r2SCAN gives cubic TiScSrBaO$_{6}$ (No. 216) a volume of the conventional unit cell of 529.7 Å³, a number of formula units Z of 4 and a volume per atom of 13.24 Å³.

B3LYP gives rhombohedral Au$_{31}$KS$_{16}$ (No. 166) a volume of the conventional unit cell (hexagonal axes, 144 atoms) of 3868 Å³.

vdW-DF2 gives rhombohedral InAg$_{4}$Mg$_{3}$ (No. 166) a volume of the conventional unit cell (hexagonal axes, Z = 3) of 494.0 Å³.

LDA predicts that cubic Pt$_{12}$CrV$_{3}$ (No. 229) has a volume of the conventional unit cell (32 atoms) of 453.3 Å³.

HSE06 gives monoclinic EuCaB$_{12}$O$_{8}$N$_{8}$ (No. 5) a volume of the conventional unit cell of 626.4 Å³ and a number of formula units Z of 2.

HSEsol predicts that Cs2KSb3 (C2) has a volume of the conventional unit cell (12 atoms) of 541.7 Å³.

r2SCAN+U gives monoclinic Li$_{17}$Mn$_{7}$O$_{25}$Se (No. 8) a volume of the conventional unit cell of 841.0 Å³, a number of formula units Z of 2 and a volume per atom of 8.410 Å³.

r2SCAN gives tetragonal BiIn$_{2}$As (No. 115) a volume of the conventional unit cell (Z = 1) of 133.2 Å³ and a volume per atom of 33.29 Å³.

r2SCAN+rVV10 predicts that tetragonal Sn$_{5}$Te$_{4}$I (No. 87) has a volume of the conventional unit cell of 654.8 Å³ and a number of formula units Z of 2.

r2SCAN gives tetragonal PbK$_{4}$Ge$_{3}$ (No. 117) a volume of the conventional unit cell (Z = 8) of 2150 Å³ and a volume per atom of 33.59 Å³.

PBE predicts that Sr2OI2 (Ibam) has a volume of the conventional unit cell of 660.8 Å³ and a number of atoms in the cell of 20.

r2SCAN gives rhombohedral Y$_{3}$LaGe$_{3}$ (No. 161) a volume of the conventional unit cell (hexagonal axes) of 1090 Å³, a number of formula units Z of 6 and a volume per atom of 25.96 Å³.

r2SCAN+U gives tetragonal PtNiO$_{2}$ (No. 98) a volume of the conventional unit cell (Z = 4) of 191.0 Å³.

LDA gives tetragonal RbI$_{3}$ (rubidium triiodide) (No. 139) (remark: doubtful: it relaxed to a cell whose proportions differ from the given one's by over 8%) a volume of the conventional unit cell (Z = 2) of 303.9 Å³.

PET-MAD-S 1.6 (machine-learned potential) gives monoclinic CdZnBa$_{4}$ (No. 10) a volume of the conventional unit cell of 269.3 Å³ and a number of formula units Z of 1.

r2SCAN gives orthorhombic ordered CdSe$_{0.25}$S$_{0.75}$ (No. 31) a volume of the conventional unit cell of 419.5 Å³ and a number of atoms in the cell of 16.

MACE-MPA-0 (machine-learned potential) gives TaNbB3 (Amm2) a volume of the conventional unit cell of 203.9 Å³, a number of atoms in the cell of 20 and a volume per atom of 10.20 Å³.

r2SCAN+rVV10 predicts that orthorhombic Sn$_{2}$Au$_{2}$O$_{3}$ (No. 31) has a volume of the conventional unit cell of 630.8 Å³, a number of formula units Z of 6 and a volume per atom of 15.02 Å³.

r2SCAN gives monoclinic BiP$_{2}$O$_{7}$ (No. 4) a volume of the conventional unit cell (20 atoms) of 303.4 Å³.

r2SCAN gives O3-VNaO$_{2}$ a volume of the conventional unit cell (hexagonal axes, 12 atoms) of 123.7 Å³.

r2SCAN+U gives triclinic Co$_{2}$Cs$_{3}$F$_{9}$ (No. 1) a volume of the conventional unit cell of 261.7 Å³ and a number of atoms in the cell of 14.

RPBE predicts that cubic potassium aluminate has a volume of the conventional unit cell (32 atoms) of 541.1 Å³.

r2SCAN predicts that scheelite-type Mo$_{2}$LaNaO$_{8}$ (No. 82) has a volume of the conventional unit cell (24 atoms) of 331.4 Å³.

r2SCAN+U+rVV10 predicts that orthorhombic CrCl (No. 63) has a volume of the conventional unit cell (Z = 4) of 165.6 Å³ and a volume per atom of 20.70 Å³.